Calculated properties

PbSc4S3 (space group I4/mmm) | r2SCAN+rVV10 | unit cell volume 317.4 Å³ | number of atoms in the cell 16
Bi2SeS2 (space group R-3m) | hybrid DFT (HSE06) | unit cell volume (hexagonal axes) 449.1 Å³ | number of atoms in the cell 15 | volume per atom 29.94 Å³